Computed values

RuCu4 (R-3m, no. 166) was studied in HSE, where its min. optical phonon freq. at Γ (imag. as negative) equals 61.36 cm-1.

LaLuScAg3 (I4/mmm, no. 139) was studied in MACE-MPA-0 (machine-learned potential), where its min. optical phonon freq. at Γ (imag. as negative) equals 37.25 cm-1.

Within HSE, CN (Pnnm, no. 58) (uniaxial strain ∥ [010]: -1%) is found to have a min. optical phonon freq. at Γ (imag. as negative) of 293.7 cm-1.

IrCuAl2 (P63mc, no. 186) was studied in GGA-PBEsol, where its min. optical phonon freq. at Γ (imag. as negative) equals 59.49 cm-1, its ab-plane electron-phonon resistivity at room temperature equals 12.10 uOhm cm, its c-axis resistivity due to electron-phonon scattering at room temperature equals 18.92 uOhm cm, its electron-phonon mass enhancement parameter λ equals 0.406 and its electron mean free path (EMFP) at room temperature equals 8.523 nm.

Within rev-vdW-DF2, CsCuC2 (P4/mmm, no. 123) is found to have a min. optical phonon freq. at Γ (imag. as negative) of 31.82 cm-1.

ScZn2SbO6 (R3, no. 146) (+3.6% [0001] uniaxial strain, lateral dimensions fixed) was studied in GGA-PBEsol, where its min. optical phonon freq. at Γ (imag. as negative) equals 71.94 cm-1, its average electronic part of the relative permittivity equals 4.776, its n_avg (long-wavelength limit, mean over directions) equals 2.185 and its Δn (ne − no) equals -0.007.

T′-phase La2CuO4 ((100) in-plane biaxial strain of -1.5%) was studied in r²SCAN, where its min. optical phonon freq. at Γ (imag. as negative) equals 128.4 cm-1.

Within GGA-PBEsol, NbSi3CGe3 (Pmm2) is found to have a min. optical phonon freq. at Γ (imag. as negative) of -76.02 cm-1.

MnFe7 (Fm-3m, no. 225) (lattice fixed to that of MnNi7) was studied in SevenNet-l3i5 (machine-learned potential), where its min. optical phonon freq. at Γ (imag. as negative) equals -91.14 cm-1.

Within MACE-MPA-0 (machine-learned potential), NbCo4Al (F-43m, no. 216) (uniaxial strain ∥ [001]: +1.5%) is found to have a min. optical phonon freq. at Γ (imag. as negative) of 14.10 cm-1.

Within r²SCAN, Al4NAs3 (Pmm2, no. 25) (lattice fixed to that of Ga4NAs3) is found to have a min. optical phonon freq. at Γ (imag. as negative) of 93.52 cm-1.

Within GGA-PBEsol, ZrBi2Sb (Cmc21, no. 36) is found to have a min. optical phonon freq. at Γ (imag. as negative) of 43.08 cm-1.

Within r²SCAN, SrCdO2 (Pnma) is found to have a min. optical phonon freq. at Γ (imag. as negative) of 61.81 cm-1.

Within HSE, Ag2CoAl3 (P4/mmm) (on the lattice of Ir2CoAl3) is found to have a min. optical phonon freq. at Γ (imag. as negative) of 99.11 cm-1.

Au2AgIn2Sn (P-4m2, no. 115) was studied in GGA-PBEsol, where its min. optical phonon freq. at Γ (imag. as negative) equals 39.10 cm-1, its ab-plane electron-phonon resistivity at room temperature equals 13.01 uOhm cm, its c-axis resistivity due to electron-phonon scattering at room temperature equals 18.35 uOhm cm, its electron-phonon mass enhancement parameter λ equals 0.542 and its electron mean free path (EMFP) at room temperature equals 9.332 nm.

Within r2SCAN+SOC, YC (Cmcm, no. 63) (lattice fixed to that of YB) is found to have a min. optical phonon freq. at Γ (imag. as negative) of -620.8 cm-1.

CuSc4C2S (P-6m2, no. 187) was studied in GGA-PBEsol, where its min. optical phonon freq. at Γ (imag. as negative) equals 94.65 cm-1.

Al3RhGa2 (Immm, no. 71) was studied in MACE-MPA-0 (machine-learned potential), where its min. optical phonon freq. at Γ (imag. as negative) equals 52.58 cm-1.

NiCuAl (Cmcm, no. 63) ((010) in-plane biaxial strain of -1.2%) was studied in GGA-PBEsol, where its min. optical phonon freq. at Γ (imag. as negative) equals 93.77 cm-1.

VPt5 (Cmmm) (on the lattice of TiPt5) was studied in r²SCAN, where its min. optical phonon freq. at Γ (imag. as negative) equals 88.22 cm-1.

Within LDA, Mg3Ga (Pm-3m) is found to have a min. optical phonon freq. at Γ (imag. as negative) of 135.3 cm-1.

Within HSEsol, Pt5Sn (P-62m) is found to have a min. optical phonon freq. at Γ (imag. as negative) of 39.45 cm-1.

Within r²SCAN, Ba4PoTe3 (Pm-3m, no. 221) (+2.4% biaxial strain in (001), no Poisson relaxation) is found to have a min. optical phonon freq. at Γ (imag. as negative) of 38.42 cm-1, an average electronic part of the relative permittivity of 5.330 and a n_avg (long-wavelength limit, mean over directions) of 2.309.

Within r²SCAN, Mn2AlGe (I4mm, no. 107) (remark: doubtful: the cells may be in different spin or electronic states, so their differences needn't come from the stated change) is found to have a min. optical phonon freq. at Γ (imag. as negative) of 118.2 cm-1.

BaCdIn3 (I-4m2, no. 119) was studied in GGA-PBEsol, where its min. optical phonon freq. at Γ (imag. as negative) equals 31.45 cm-1.

Y3InN (Pm-3m) (+1.5% biaxial strain in the (001) plane) was studied in r²SCAN, where its min. optical phonon freq. at Γ (imag. as negative) equals 107.1 cm-1, its ab-plane electron-phonon resistivity at room temperature equals 26.59 uOhm cm, its c-axis resistivity due to electron-phonon scattering at room temperature equals 27.35 uOhm cm, its electron-phonon mass enhancement parameter λ equals 0.219 and its electron mean free path (EMFP) at room temperature equals 9.185 nm.

TiAlSi (Cmcm) was studied in PET-OMAD-S (machine-learned potential), where its min. optical phonon freq. at Γ (imag. as negative) equals 169.8 cm-1.

Cu8Ga (I4/mmm) was studied in GGA-PBEsol, where its min. optical phonon freq. at Γ (imag. as negative) equals 140.7 cm-1.

CdThBr6 (C2/m, no. 12) was studied in HSE06+D3(BJ), where its min. optical phonon freq. at Γ (imag. as negative) equals 35.61 cm-1.

Cd3Zn4Se7 (R3m) (+2% biaxial strain in the (0001) plane, other dimensions held) was studied in GGA-PBEsol, where its min. optical phonon freq. at Γ (imag. as negative) equals 22.53 cm-1.

Within GGA-PBEsol, Zn2Pb3S3Se2 (R-3m) is found to have a min. optical phonon freq. at Γ (imag. as negative) of 29.66 cm-1.

ordered In0.25Al0.75Sb (R3m, no. 160) was studied in PET-MAD-S 1.6 (machine-learned potential), where its min. optical phonon freq. at Γ (imag. as negative) equals 31.93 cm-1.